Compound	Space group	Theory	Result
Ag2 Ge1 Hg1 S3 Te1	Cm	HSE06 hybrid DFT	conventional cell volume 405.3 Å³; number of atoms in the cell 16
Si3Ge	P-4m2	DFT (PBEsol)	conventional cell volume (4 atoms) 82.53 Å³
Ge4 Si4 Ta1 Ti2 V1	C222	r2SCAN meta-GGA	conventional cell volume 350.8 Å³; number of formula units Z 2
Bi2 Ca4 O9	P-3c1	r2SCAN+rVV10	conventional cell volume 428.7 Å³; number of atoms in the cell 30